First-principles data

orthorhombic GaFeTa (space group Imma) by r²SCAN -> electrons per atom (filled shells, Ta 5d) 4.1, band centre from the Fermi level (filled shells, Ta 5d) -2.01 eV, electrons per atom (filled shells, Fe 3d) 6.7, band centre from the Fermi level (filled shells, Fe 3d) -2.49 eV, electrons per atom (filled shells, Ga 4s) 1.0, band centre from the Fermi level (filled shells, Ga 4s) -7.70 eV
monoclinic LaKGeS4 (space group P21) by r2SCAN+rVV10 -> electrons per atom (filled shells, K 3p) 6.0, band centre from the valence band top (filled shells, K 3p) -12.82 eV, electrons per atom (filled shells, La 5d) 1.7, electrons per atom (filled shells, La 4f) 0.2, band centre from the valence band top (filled shells, La 4f) -1.22 eV, electrons per atom (filled shells, Ge 4s) 1.1
monoclinic Al2Ti5 (space group C2/m) by r²SCAN -> electrons per atom (filled shells, Ti 3d) 2.9, band centre from the Fermi level (filled shells, Ti 3d) -1.23 eV, electrons per atom (filled shells, Al 3p) 2.6, band centre from the Fermi level (filled shells, Al 3p) -2.52 eV
SrPd12 (space group I4/mmm) by r²SCAN -> electrons per atom (filled shells, Pd 4d) 9.3, band centre from the Fermi level (filled shells, Pd 4d) -2.38 eV
tetragonal Co2CeSi2 (space group I4/mmm) by r²SCAN -> electrons per atom (filled shells, Ce 5d) 2.6, band centre from the Fermi level (filled shells, Ce 5d) -2.80 eV, electrons per atom (filled shells, Ce 4f) 1.0, band centre from the Fermi level (filled shells, Ce 4f) -0.59 eV, electrons per atom (filled shells, Co 3d) 7.9, band centre from the Fermi level (filled shells, Co 3d) -1.92 eV
tetragonal Al5Co4Fe (space group P4/mmm) by r²SCAN -> electrons per atom (filled shells, Fe 3d) 6.9, band centre from the Fermi level (filled shells, Fe 3d) -2.18 eV, electrons per atom (filled shells, Co 3d) 8.1, band centre from the Fermi level (filled shells, Co 3d) -2.05 eV, electrons per atom (filled shells, Al 3p) 2.3, band centre from the Fermi level (filled shells, Al 3p) -4.36 eV
tetragonal Pt4Ni3Ta (space group I4/mmm) by r²SCAN -> electrons per atom (filled shells, Ta 5d) 3.8, band centre from the Fermi level (filled shells, Ta 5d) -4.03 eV, electrons per atom (filled shells, Ni 3d) 8.8, band centre from the Fermi level (filled shells, Ni 3d) -1.81 eV, electrons per atom (filled shells, Pt 5d) 8.9, band centre from the Fermi level (filled shells, Pt 5d) -4.04 eV
Sr3GdRhO6 (space group R-3c) by r²SCAN -> electrons per atom (filled shells, Gd 5d) 1.3, band centre from the valence band top (filled shells, Gd 5d) -3.44 eV, electrons per atom (filled shells, Gd 4f) 7.1, band centre from the valence band top (filled shells, Gd 4f) -3.16 eV, electrons per atom (filled shells, Rh 4d) 7.3, band centre from the valence band top (filled shells, Rh 4d) -2.46 eV